MS2 run on CdPb3SSe3 (Imm2), Imm2 order with 50% unlike pairs (remark: doubtful: it includes the strain energy of another functional's geometry) finished: formation energy per atom = -0.48 eV atom⁻¹
r²SCAN+rVV10 run on Bi2CrS4 (P21/m) finished: formation energy per atom = -0.60 eV atom⁻¹
HSE06 run on Co2Rh3NiAl6 (Immm) finished: formation energy per atom = -0.90 eV atom⁻¹
r2SCAN run on Ca2Ni4PtGe3 (P-4m2) finished: formation energy per atom = -0.51 eV atom⁻¹